Calculated properties

compound	space group	system	theory	remark	result
I-Cu2WS4	I-42m	Mg on Cu's site	r²SCAN+rVV10 with HSE06 band edges	-	N_unpaired (q = +1) 0.00; N_unpaired (q = 0) 1
Fe₂(CO₃)₃	#146	-	r²SCAN+U	-	elastic stiffness C15 -2.9 GPa
MgZnHg₂S₄	#8	-	r2SCAN meta-GGA	-	lowest zone-centre optic mode frequency (negative when imaginary) 22.64 cm^-1
Al₄SiO₈	#12	substitutional B impurity at the Si site (B_Si)	r²SCAN with HSE06 band edges	-	N_unpaired (q = +1) 0.00; N_unpaired (q = 0) 1; N_unpaired (q = -1) 0.00
Ba2AuSn	P21/m	-	r2SCAN meta-GGA	-	calculated Eg 0.00 eV
Hf₂V₃Mn	#166	-	r2SCAN meta-GGA	-	unscreened Drude plasma energy 3.04 eV; minimum unscreened plasma energy over polarizations 2.98 eV; lowest bulk plasmon energy 8.96 eV; negative of the ratio of the real to the imaginary part of the permittivity at 633 nm 0.14; αs (opaque sample) 39 %; visible light transmission (VLT) through a 10 nm film 17 %
NbAl2Mn3	P4/mmm	-	DFT (PBEsol)	-	lowest zone-centre optic mode frequency (negative when imaginary) 137.1 cm^-1
In₂Ga₂SeTe₃	#160	under biaxial strain of -2.4% in the (0001) plane	N12	-	calculated Eg 0.00 eV
VPd9Zn2	P4/mmm	-	r²SCAN+SOC	-	magnetocrystalline anisotropy constant -0.018 MJ/m³; magnetocrystalline anisotropy energy -0.020 meV per magnetic atom
Zn₂GaAsO₆	#15	positive charge carriers (holes)	r²SCAN+SOC	-	(S²σ/τ)_max at T = 300 K 25 ×10¹⁰ W/(m K² s); (S²σ/τ)_max at T = 600 K 31 ×10¹⁰ W/(m K² s); (S²σ/τ)_max at T = 900 K 32 ×10¹⁰ W/(m K² s)
Sc₆ZrS₈	#225	-	r2SCAN meta-GGA	-	real permittivity ε′ at 633 nm -3.3; optical dielectric constant (imaginary part, 633 nm) 2.4
VMoRh₆	#187	-	r2SCAN meta-GGA	-	K0 288 GPa
TeO3	Pnna	-	r2SCAN meta-GGA	without LO-TO splitting	ω_max(Γ) 839 cm^-1
LaPt₂Au₃	#44	-	r2SCAN meta-GGA	-	E_form -0.71 eV atom⁻¹
Nb3Ir	Pm-3n	neutral Nb vacancy, Nb-rich	r2SCAN meta-GGA	-	formation energy without structural relaxation 3.46 eV; change in total magnetization 0.0 μB
AgTePSe	#160	-	r2SCAN meta-GGA	-	mass density 5.192 g cm⁻³; mean NN distance 2.536 Å; unit cell dimension a 4.494 Å; cell parameter along the c axis 18.95 Å; ⟨d⟩ from the Ag site to its 4 NNs 2.702 Å
TiMoS₂Se₂	#156	uniaxial [11-20] strain of +3%, laterally clamped	MGGAC	-	calculated Eg 0.00 eV
KHgInF₆	#163	-	r2SCAN meta-GGA	-	energy above the convex hull 38 meV atom⁻¹; cohesive energy (E_coh) 3.46 eV atom⁻¹; mass density 4.79 g cm⁻³; formation enthalpy with spin-orbit coupling -2.452 eV atom⁻¹
Ba5Sb3F	I4/mcm	-	r²SCAN+rVV10	-	percent change in lattice parameter a per 1% change in volume 0.31; percent expansion of the c axis for 1% volume expansion 0.37
PdTiTeO₆	#163	-	r2SCAN meta-GGA	-	heat capacity per unit mass at constant volume and 298 K 0.438 J/(g K)
Li2BiSbS2Cl4	Amm2	-	r²SCAN+D3(BJ)	-	calculated Eg 2.30 eV
Ti3CTe3	P21/m	-	r²SCAN+rVV10	-	atomic volume 20.4 Å^3/atom
HgGe₆SiSb₂	#119	(001) surface	r2SCAN meta-GGA	-	surface IP 5.16 eV
Hf₂MnRh	#225	-	r2SCAN meta-GGA	-	absorption cross section per unit volume of a small sphere in water from 400 to 700 nm 12 μm²/μm³; absorption cross section per unit volume of a small sphere in water from 700 to 1350 nm 4.4 μm²/μm³